I-42d CuPN2(100) on Pnma GeSe(100) / r²SCAN+rVV10 with HSE06 band edges / hole barrier from the film into the substrate -0.31 eV / electron barrier from the substrate into the film 1.65 eV
rhombohedral Ge4As2Te7(0001) covered by orthorhombic Ag2BaSnSe4(010) / r²SCAN+rVV10 with HSE06 band edges / hole barrier from the film into the substrate -0.42 eV / electron barrier from the substrate into the film 0.29 eV
Fm-3m Ar(110) on R3c BaB2O4(11-20) / r²SCAN+rVV10 with HSE06 band edges / hole barrier from the film into the substrate -4.32 eV / electron barrier from the substrate into the film -0.635 eV
Pnma GeSe(100) on F-43m BP(110) / r²SCAN+rVV10 with HSE06 band edges / hole barrier from the film into the substrate -0.106 eV / electron barrier from the substrate into the film -0.724 eV
ZnGa$_2$O$_4$ (100) (Fd$\bar{3}$m) covered by ZnSe (110) (F$\bar{4}$3m), coincidence cell 3 / r²SCAN+rVV10 with HSE06 band edges / hole barrier from the film into the substrate 1.40 eV / electron barrier from the substrate into the film -0.675 eV
SrZrO$_3$ (010) (Pnma) covered by PtGeSe (010) (Pca2$_1$) / r²SCAN+rVV10 with HSE06 band edges / hole barrier from the film into the substrate 0.62 eV / electron barrier from the substrate into the film -3.78 eV
HfSiO$_4$ (100) (I4$_1$/amd) covered by TbPO$_4$ (100) (I4$_1$/amd) / r²SCAN+rVV10 with HSE06 band edges (remark: 4f levels left out) / hole barrier from the film into the substrate -0.23 eV / electron barrier from the substrate into the film 0.39 eV
CaO (100) (Fm$\bar{3}$m) covered by Mg$_2$Sn (111) (Fm$\bar{3}$m) / r²SCAN+rVV10 with HSE06 band edges / hole barrier from the film into the substrate 3.85 eV / electron barrier from the substrate into the film -1.43 eV
P-3m1 Mg3Sb2(0001) on P63/mmc MoSe2(0001) / r²SCAN+rVV10 with HSE06 band edges / hole barrier from the film into the substrate 1.34 eV / electron barrier from the substrate into the film 0.458 eV
Sb$_2$Te$_3$ (0001) (R$\bar{3}$m) covered by NiBr$_2$ (0001) (R$\bar{3}$m) / r²SCAN+rVV10 with HSE06 band edges / hole barrier from the film into the substrate -2.23 eV / electron barrier from the substrate into the film 0.839 eV
Fm-3m CaTe(100) on Pnnm OsSb2(110) / r²SCAN+rVV10 with HSE06 band edges / hole barrier from the film into the substrate 0.153 eV / electron barrier from the substrate into the film 1.29 eV
4H SiC (10$\bar{1}$0) covered by TbVO$_4$ (110) (I4$_1$/amd) / r²SCAN+rVV10 with HSE06 band edges (remark: 4f levels left out) / hole barrier from the film into the substrate -2.87 eV / electron barrier from the substrate into the film -1.55 eV
I4/m Ga2Te5(100) on Fm-3m CaF2(111) / r²SCAN+rVV10 with HSE06 band edges / hole barrier from the film into the substrate 3.82 eV / electron barrier from the substrate into the film -4.18 eV
BaSnO$_3$ (110) (Pm$\bar{3}$m) covered by KrF$_2$ (112) (I4/mmm) / r²SCAN+rVV10 with HSE06 band edges / hole barrier from the film into the substrate -1.63 eV / electron barrier from the substrate into the film 0.43 eV
Gd$_3$GaO$_6$ (110) (Cmc2$_1$) covered by Gd$_2$Sn$_2$O$_7$ (110) (Fd$\bar{3}$m) / r²SCAN+rVV10 with HSE06 band edges (remark: 4f levels left out) / hole barrier from the film into the substrate -0.788 eV / electron barrier from the substrate into the film -1.56 eV
TiO$_2$ (100) (P4$_2$/mnm) covered by Te (10$\bar{1}$0) (P3$_1$21) / r²SCAN+rVV10 with HSE06 band edges / hole barrier from the film into the substrate 3.07 eV / electron barrier from the substrate into the film 0.103 eV